SrNiF5 (P21/c)
functional: HSE
calculated energy gap: 3.95 eV

BaY2GeN4 (Cmcm), at 600 K
functional: r²SCAN
wavenumber below which modes carry 50% of the heat in a polycrystal with 100 nm grains: 93 cm-1
wavenumber below which modes carry 90% of the heat in a polycrystal with 100 nm grains: 316 cm-1

La2PtGe2 (C2/m)
functional: r²SCAN
elastic constant C46: -10.2 GPa

ordered In0.5Ga1.5O3 (Cm)
functional: r²SCAN
volumetric mass density: 5.97 g/cm³
energy above the convex hull of competing phases: 96 meV/atom
E_coh per atom: 4.73 eV per atom

Ba3Cr2S6 (R-3c)
functional: r²SCAN
effective mass of electrons: 2.10 m_0

BaYCuTe3 (Cmcm)
functional: r2SCAN+rVV10
ΔE_f: -1.48 eV per atom

LiPb2NpTe4 (P2/m)
functional: r2SCAN+rVV10 shifted to the HSE06 gap
refractive index at 589 nm for light polarized along b: 3.69
refractive index at 589 nm in a direction 54° from the a axis: 4.04
n(589 nm) at 35° from c: 4.22

ZnCl6 (P-1)
functional: r2SCAN+rVV10
ΔE_f: -0.68 eV per atom

Ti4CuAl3(11-20) surface (R3m), 5.7 Å thick
functional: optB88-vdW
remark: doubtful: the cells may differ in a second way, such as a distortion that only some of them made, so their differences needn't come from the stated change
average DOS within approximately ±0.2 eV of the Fermi level: 0.910 states/eV per atom

YCo2Ga2B (P4/mmm)
functional: r2SCAN with spin–orbit coupling
Co orbital moment for magnetization along the c axis: 0.023 μ_B
B orbital moment for magnetization along the c axis: -0.003 μ_B
Co orbital magnetic moment (spin quantization axis along a): 0.030 μ_B
B orbital magnetic moment (spin quantization axis along a): 0.001 μ_B

CaC2O4 (Pmna)
functional: r²SCAN
calculated smallest valence-to-conduction band separation at the same k-point: 3.65 eV

TlAg2AsS4 (I222)
functional: r²SCAN
cell volume per atom: 23.9 Å³/atom

4H-SiC (P6_3mc), complex of a carbon vacancy and a silicon-on-carbon antisite defect
functional: HSE
remark: Si_C–v_C(-2) can rearrange into a lower defect; Si_C–v_C can rearrange into a lower defect
E_b ((Si_C–V_C)′′ from Si_C^× + V_C′′, energy cost of separating the pair): 1.17 eV

Rb3NbTe4(111) surface (I-43m)
functional: r2SCAN+rVV10
surface formation energy: 0.34 J/m²

NaSn2As2 (R-3m)
functional: r2SCAN+rVV10, from the Fermi surface
mean plasma energy ħω_p: 2.74 eV

Cu3Au8Zn2 (Cmmm)
functional: r²SCAN
worst-axis ρ_0λ: 14.2 ×10⁻¹⁶ Ω m²

NdVGe3 (P6_3/mmc)
functional: r²SCAN
worst-axis ρ_0λ: 184 ×10⁻¹⁶ Ω m²

ZnSnP14 (Pnma), small hole polaron
functional: r²SCAN
remark: no self-trapped carrier was found
E_ST: 0.00 eV

Sc2ZrPd3 (Cmmm)
functional: r²SCAN
imaginary part of the interband dielectric function at 0.5 eV: 51
imaginary part of the interband dielectric function at 0.75 eV: 20
imaginary part of the interband dielectric function at 1 eV: 14
imaginary part of the interband dielectric function at 1.25 eV: 15
imaginary part of the interband dielectric function at 1.5 eV: 11
imaginary part of the interband dielectric function at 2 eV: 6.3

GeSe2 (Pbcn)
functional: MS1
average DOS within approximately ±0.4 eV of the Fermi level: 0.102 states/eV per atom

SrAg2F8 (I422)
functional: r²SCAN
bulk modulus B: 32 GPa

KScTe2 (P63/mmc), on the lattice of RbScTe2
functional: GGA-PBEsol
remark: without LO-TO splitting
highest-frequency Γ mode without LO–TO splitting: 240 cm-1

Eu2VMoO6 (P-1)
functional: r2SCAN+U
density of states at the Fermi level: 0.94 per eV per atom

SrZr2NbN5 (C2/m)
functional: r²SCAN
volumetric mass density: 6.08 g/cm³
energy above the convex hull of competing phases: 5 meV/atom
E_coh per atom: 6.36 eV per atom